Simulation summary

Calculations on Pt (Fm-3m) with optB88-vdW yield a unit cell volume (4 atoms) of 63.16 Å³. With r2SCAN, we obtain for Rb2ZnSnTe4 (I-42m) a unit cell volume of 576.0 Å³, a number of atoms in the cell of 16 and a volume per atom of 36.00 Å³. Calculations on Rb3Al2Bi3 (Cmcm) with r2SCAN+rVV10 yield a volume of the conventional unit cell of 1240 Å³, a number of formula units Z of 4 and a volume per atom of 38.76 Å³. Calculations on the Zr-Co compound ZrCo5 (F-43m) with MACE-MPA-0 (machine-learned potential) yield a unit cell volume (24 atoms) of 306.7 Å³. Calculations on B4Al4N5P3 (Pm) with PET-OMat-S (machine-learned potential) yield a unit cell volume (Z = 1) of 161.2 Å³. Calculations on the calcium cobalt molybdenum oxide Ca4Co6MoO16 (Fmm2) with PBE+U yield a unit cell volume of 1764 Å³, a number of atoms in the cell of 108 and a volume per atom of 16.33 Å³. Calculations on Cs3RbOI2 (Immm) with HSE06 yield a unit cell volume of 649.1 Å³ and a number of atoms in the cell of 14. With LAK, we obtain for the iron molybdenum oxide Fe2Mo3O8 (P6_3mc) a conventional cell volume of 293.3 Å³ and a number of atoms in the cell of 26. Calculations on CaH2 (calcium hydride) (Fm-3m) with HSE06 yield a unit cell volume (Z = 4) of 159.8 Å³ and a volume per atom of 13.31 Å³. Calculations on ordered ZnSn0.5Si0.5P2 (I-4) with HSE06+D3 yield a unit cell volume (16 atoms) of 321.6 Å³. With r2SCAN, we obtain for the lutetium gallium oxide LuGaO3 (P6_3cm) a conventional cell volume of 354.0 Å³ and a number of atoms in the cell of 30. Calculations on the Na-Mg-In compound Na2MgIn (F-43m) with r2SCAN yield a cell volume V of 403.0 Å³ and a number of formula units Z of 4. Calculations on MgAg2SnTe3Se (Cm) with PBEsol yield a cell volume (Z = 2) of 497.7 Å³. With MACE-MPA-0 (machine-learned potential), we obtain for the Zr-Ru-Co-Ga compound ZrRuCoGa (P4_2/mmc) a unit cell volume (8 atoms) of 118.7 Å³. Calculations on Ti5Nb3N10 (Amm2) with r2SCAN yield a conventional cell volume of 380.9 Å³ and a number of atoms in the cell of 36. With PBE, we obtain for the cesium silver selenide CsAg3Se2 (P-3m1) a cell volume V of 216.5 Å³ and a number of formula units Z of 1.